Q: What does r²SCAN give for MgTiPtZn (F-43m)?
A: The interband ε_2 at 0.5 eV is 4.2, the interband ε_2 at 0.75 eV is 31, the interband ε_2 at 1 eV is 34, the interband ε_2 at 1.25 eV is 57, the interband ε_2 at 1.5 eV is 36 and the interband ε_2 at 2 eV is 16.

Q: What does GGA-PBEsol give for Mg2Cd4ZnS7 (R3m)?
A: The lowest optical phonon frequency at Γ (imaginary shown as negative) is 25.14 cm-1, the mean electronic dielectric constant ε_∞ is 5.591, the direction-averaged lattice contribution to the thermal conductivity at 300 K is 8.127 W/m-K, the basal-plane (⊥ c) lattice thermal conductivity at T = 300 K is 9.124 W/m-K, the lattice thermal conductivity (κ_xx + κ_yy + κ_zz)/3 at 300 K with one isotope per element is 8.415 W/m-K and the isotropically averaged refractive index n(λ → ∞) is 2.364.

Q: What does r2SCAN+rVV10 give for TmRbS2 (R-3m)?
A: The average phonon frequency of the Rb atoms is 87 cm-1, the average phonon frequency of the Tm atoms is 107 cm-1 and the average phonon frequency of the S atoms is 229 cm-1.

When NaNbO3 (Pbcm) is measured, the bulk modulus is 157.5 GPa (298 K).
Q: What does r²SCAN give for tetragonal sodium metaniobate (P4/mbm)?
A: The linear pressure coefficient of E_g is 13.6 meV/GPa, the computed volume deformation potential of the band gap a_V is -1.94 eV, the computed rate of change of the minimum vertical gap with the natural logarithm of volume is -4.58 eV and the K is 142 GPa.

Q: What does r²SCAN give for CaNb3O6 (Immm)?
A: The square root of the per-axis mean-square displacement (MSD) of Ca at 298 K is 0.081 Å, the square root of the per-axis mean-square displacement (MSD) of Nb at 298 K is 0.056 Å and the square root of the per-axis mean-square displacement (MSD) of O at 298 K is 0.073 Å.

Task: estimate the r²SCAN result for GaMn2Zr3 (P4/mmm).
Answer: C11 146 GPa, C12 62.1 GPa, C13 72.4 GPa, C33 140 GPa, C44 77.1 GPa and C66 48.3 GPa

Task: estimate the r2SCAN+rVV10 with HSE06 band edges result for a TmTl(100) (Pm-3m) contact on AgYTe2(001) (P-421m) (remark: this method failed a lab check: a barrier's change between two metals on one substrate; 4f levels left out).
Answer: Schottky barrier height for electrons 0.46 eV and Schottky barrier height for holes 0.97 eV

Q: What does r2SCAN+rVV10 give for C13H15Cl2NO (P21)?
A: The volume is 10 Å3/atom.

Q: What does r2SCAN+rVV10 give for Al2O3(0001) (R-3c) on top of Na2S(111) (Fm-3m)?
A: The work per unit area to separate the interface into two free surfaces is 2.16 J/m^2, the shortest nearest-neighbor distance across the interface is 2.28 Å and the interface dipole is 2.27 eV.

Q: What does GGA-PBEsol give for Li2Cs2SeTe (P4mm)?
A: The lowest optical phonon frequency at Γ (imaginary shown as negative) is 50.37 cm-1, the mean electronic dielectric constant ε_∞ is 4.767, the isotropically averaged refractive index n(λ → ∞) is 2.183 and the double refraction (n_e − n_o) is -0.091.

Q: What does r²SCAN give for AlFeZr (Imma)?
A: The zirconium 4d density of states at the Fermi energy per eV per zirconium atom is 0.72, the iron 3d density of states at the Fermi energy per eV per iron atom is 0.59 and the aluminum 3p density of states at the Fermi energy per eV per aluminum atom is 0.18.

Q: What does HSE give for C9H12O4 (P1)?
A: The computed E_g (direct) is 4.55 eV and the bandgap calculated with spin–orbit coupling (SOC) is 4.55 eV.